Calculated properties

According to r2SCAN meta-GGA, C₄Dy₄U (C2/m, monoclinic) (remark: 4f moments left out; the magnetic order is undecided) has a net magnetic moment of 0.57 μB/formula unit.
According to r2SCAN meta-GGA, HfSiO4 (I41/amd) has a net magnetic moment of 0.00 μB/formula unit.
According to SCAN, CoGe (Pm3̄m, cubic) has a net magnetic moment of 0.93 μB/formula unit.
At the r2SCAN meta-GGA level, AlNa₂O₄Rh (C2/m, monoclinic) shows a net magnetic moment of 0.00 μB/formula unit.
At the DFT (PBEsol) level, Ba2OsRhO6 (R-3) (remark: another spin order may be lower) shows a net magnetic moment of 2.55 μB/formula unit.
At the AM05 level, Fe₇Si₄ (P6̄m2, hexagonal) (remark: another spin order may be lower) shows a net magnetic moment of 10.51 μB/formula unit.
According to DFT (PBEsol), AlTiV₂ (F4̄3m, cubic) has a net magnetic moment of 0.00 μB/formula unit.
At the r2SCAN meta-GGA level, Ba4Rh5Zn3 (Amm2) shows a net magnetic moment of 0.00 μB/formula unit.
At the r2SCAN meta-GGA level, Na₂O₂ (Immm, orthorhombic) shows a net magnetic moment of 0.00 μB/formula unit.
At the r2SCAN+rVV10 level, Bi₂O₆Pb (P3̄1m, trigonal) shows a net magnetic moment of 0.00 μB/formula unit.
According to r2SCAN meta-GGA, BaSiZn (P4/nmm, tetragonal) has a net magnetic moment of 0.00 μB/formula unit.
According to DFT (PBE), Ti6RhSb (Pm-3) has a net magnetic moment of 0.00 μB/formula unit.
According to r2SCAN meta-GGA, F₉Mn₄O₃ (C2, monoclinic) (remark: another spin order may be lower) has a net magnetic moment of 13.01 μB/formula unit.
According to PBE+U, GdGe₄Hg₃Rh₃ (P6̄m2, hexagonal) (remark: another spin order may be lower) has a net magnetic moment of 7.17 μB/formula unit.
At the r2SCAN+U level, AcCo₂O₆Pa (R3̄, rhombohedral) shows a net magnetic moment of 6.0 μB/formula unit.
According to DFT (PBEsol), AlCo₂Ti (P4/mmm, tetragonal) (remark: another spin order may be lower) has a net magnetic moment of 0.69 μB/formula unit.